DFT results

monoclinic Cs₂HOCl (P2₁/m) (using the Rb₂HOCl cell parameters) was studied in r2SCAN+D3(BJ)-ATM, where its lowest q = 0 optical phonon frequency ν_opt (minus sign if imaginary) equals 28.56 1/cm, its mean clamped-ion dielectric constant equals 2.795 and its directionally averaged long-wavelength refractive index equals 1.672.

Within r2SCAN, triclinic Dy₂Cu(SO₄)₂(TeO₃)₂ (P-1) is found to have an elastic tensor component C24 of -0.9 GPa, an elastic tensor component C25 of -5.9 GPa, an elastic tensor component C26 of -1.9 GPa, an elastic tensor component C34 of -0.3 GPa, an elastic tensor component C35 of -3.6 GPa and an elastic tensor component C36 of 12.7 GPa.

monoclinic Cs₂Li₂US₄ (C2/m) was studied in r2SCAN+rVV10, where its average QTAIM atomic volume of Cs equals 36.1 Å³, its average QTAIM atomic volume of Li equals 3.5 Å³, its average QTAIM atomic volume of U equals 19.9 Å³ and its average QTAIM atomic volume of S equals 33.6 Å³.

Within r2SCAN, rhombohedral gadolinium oxide fluoride (evaluated at temperature T = 300 K) is found to have a lattice contribution to the thermal conductivity parallel to a of 7.8 W/m·K, a lattice thermal conductivity along the b axis of 7.8 W/m·K and a c-axis lattice thermal conductivity of 4.9 W/m·K.

Within r2SCAN, breyite (monocalcium silicate) (P-1) is found to have an E(VB) − E(VB−1) of 0.10 eV.

monoclinic Ba₂Pt₆SnAs (C2/m) was studied in r2SCAN, where its CIE L* equals 78, its CIELAB red-green coordinate a* equals -1, its colour coordinate b* equals 2 and its C* (CIELAB color) equals 2.

cubic Fe₃Zn (Fm-3m) was studied in RPA@PBEsol (remark: doubtful: it includes the strain energy of another functional's geometry), where its heat of formation equals 0.02 eV per atom.

Within r2SCAN+SOC, holes in defect chalcopyrite zinc gallium sulfide is found to have a maximum power factor divided by relaxation time at 300 K of 24 ×10¹⁰ W/(m K² s), a maximum power factor divided by relaxation time at 600 K of 60 ×10¹⁰ W/(m K² s) and a maximum power factor divided by relaxation time at 900 K of 81 ×10¹⁰ W/(m K² s).

Within r2SCAN, Cu2GeF6 (P42/mnm) is found to have a V_zz(Cu) of 1.43 ×10²¹ V/m², a copper electric field gradient (EFG) asymmetry parameter of 0.28, a magnitude of C_Q(Cu) of 7.59 MHz, a highest Cu NQR frequency of 3.84 MHz, a V_zz(Ge) of 0.46 ×10²¹ V/m² and a germanium electric field gradient (EFG) asymmetry parameter of 0.22.

trigonal SrNpZrO₆ (P-31c) was studied in r2SCAN+U, where its V_zz(Sr) equals -0.21 ×10²¹ V/m², its strontium electric field gradient (EFG) asymmetry parameter equals 0.00, its magnitude of C_Q(Sr) equals 1.56 MHz, its highest Sr NQR frequency equals 0.259 MHz, its V_zz(Zr) equals 6.12 ×10²¹ V/m² and its zirconium electric field gradient (EFG) asymmetry parameter equals 0.00.

trigonal arsenic sulfoiodide (P3m1) was studied in HSE06+D3, where its calculated E_gap equals 2.10 eV.

A Liᵢ center in monoclinic palladium(II) selenite (P2₁/m) was studied in r2SCAN+rVV10 with HSE06 band edges, where its emission FWHM at 300 K for hole capture in charge state 0 equals 0.27 eV.

LaZn2 (P6/mmm) was studied in r2SCAN (remark: metallic, and in good metals electrons carry most of the heat), where its Pugh ratio (K/G) equals 2.96, its longitudinal wave speed c_L equals 3.41 km/s, its transverse acoustic velocity equals 1.64 km/s, its Debye velocity equals 1.85 km/s, its θ_D equals 194 K and its κ_ph,min equals 0.46 W/m·K.

Within r2SCAN, orthorhombic ordered FeGa₀.₅Al₀.₅ (Pmmm) is found to have an average QTAIM atomic volume of Fe of 14.2 Å³, an average QTAIM atomic volume of Ga of 14.6 Å³ and an average QTAIM atomic volume of Al of 8.8 Å³.

tetragonal Zr₂Rh (I4/mmm) was studied in r2SCAN, where its N(E_F) equals 0.73 per eV per atom.

cubic Cs₂MgGeBr₆ (Fm-3m) was studied in r2SCAN+rVV10, where its hull distance equals 34 meV/atom, its cohesive energy of the solid equals 3.17 eV per atom and its theoretical density equals 4.35 g/cm³.

Within r2SCAN, tetragonal V₂NiPd₉ (P4/mmm) is found to have a volume per atom of 14.4 Å^3/atom.

trigonal Rh₄NiCu (P3m1) (uniaxial strain ε = -2.4% along [0001]) was studied in LDA, where its calculated E_gap equals 0.00 eV.

Hf2ZrPt4Sb4 (I-42m) was studied in HSE06+SOC, where its undoped thermopower S at 900 K with relaxation time inversely proportional to the DOS equals -64 μV K⁻¹.

A Ge_{P} center in monoclinic Ca₃Si₈P₁₄ (P2₁/c) (at (0.42, 0.68, 0.72), Wyckoff 4e, for the growth condition that minimizes the defect's E_f) was studied in r2SCAN with HSE06 band edges, where its formation energy at the VBM for charge state 0 equals 1.62 eV and its formation energy at the VBM for charge state -1 equals 1.65 eV.

Within r2SCAN, tetragonal ScHfTaO₆ (P4₂nm) (evaluated at temperature T = 300 K) is found to have a κ_L along a in a single 100 nm grain of 6.3 W/m·K, a lattice contribution to the thermal conductivity along b within one grain of size 100 nm of 6.3 W/m·K and a single-grain lattice thermal conductivity κ_l (c axis, 100 nm grain) of 6.0 W/m·K.

Within r2SCAN+rVV10 with HSE06 band edges, a N_{O} center in O1-nickel(IV) oxide is found to have a number of unpaired spins in charge state +1 of 0.00, a number of unpaired spins in charge state 0 of 1 and a number of unpaired spins in charge state -1 of 0.00.

Within r2SCAN, CaV2Ir2 (I4/mmm) is found to have a largest local spin moment inside an integration sphere of 0.97 μ_B.

orthorhombic AgP₂O₆ (Cmcm) was studied in r2SCAN, where its max. phonon frequency equals 1253 1/cm, its maximum longitudinal phonon frequency at the Gamma point equals 1253 1/cm, its phonon band centre equals 500 1/cm, its Debye characteristic temperature from the first moment of the phonon spectrum equals 959 K, its width of the largest phonon bandgap equals 117 1/cm and its zero-point energy equals 92.9 meV/atom.

CsVI3 (P63/mmc) was studied in r2SCAN+U+rVV10, where its average QTAIM atomic volume of Cs equals 40.2 Å³, its average QTAIM atomic volume of V equals 13.0 Å³ and its average QTAIM atomic volume of I equals 46.5 Å³.

Within r2SCAN, monoclinic Mg₃Sn₇ (C2/m) is found to have a shortest Mg–Sn bond length of 3.14 Å and a distance between nearest tin atoms of 3.19 Å.

rhombohedral In₄GaN₂Sb₃ (R3m) was studied in r2SCAN, where its lowest q = 0 optical phonon frequency ν_opt (minus sign if imaginary) equals 24.40 1/cm.

Within r2SCAN, cubic beryllium peroxide (Pa-3) is found to have a lowest q = 0 optical phonon frequency ν_opt (minus sign if imaginary) of 359.2 1/cm, a κ_l,avg (300 K) of 22.09 W/m·K and an average κ_L at 300 K (isotopically pure) of 22.11 W/m·K.

rhombohedral K₄MnBr₆ (R-3c) was studied in r2SCAN+U+rVV10, where its Pugh ratio (K/G) equals 1.74, its longitudinal wave speed c_L equals 3.16 km/s, its transverse acoustic velocity equals 1.80 km/s, its Debye velocity equals 2.00 km/s, its θ_D equals 188 K and its κ_ph,min equals 0.38 W/m·K.

Within mBEEF, a Sn_{Ag}× center (site 1 of 2) in hexagonal Ag₆InSn (P-6m2) (24-atom host supercell, chemical potentials taken from the elemental phases) (remark: doubtful: it includes the strain energy of another functional's geometry) is found to have a defect formation enthalpy ΔH_f of 0.58 eV.

tetragonal NiAl₅ (I4/mcm) was studied in r2SCAN, where its V_zz(Ni) equals 0.89 ×10²¹ V/m², its nickel electric field gradient (EFG) asymmetry parameter equals 0.00, its magnitude of C_Q(Ni) equals 3.47 MHz and its highest Ni NQR frequency equals 1.73 MHz.

Within r2SCAN, CaPtSi2 (Cmcm) (remark: metallic, and in good metals electrons carry most of the heat) is found to have a Pugh ratio (K/G) of 2.38, a longitudinal wave speed c_L of 5.07 km/s, a transverse acoustic velocity of 2.63 km/s, a Debye velocity of 2.95 km/s, a θ_D of 331 K and a κ_ph,min of 0.82 W/m·K.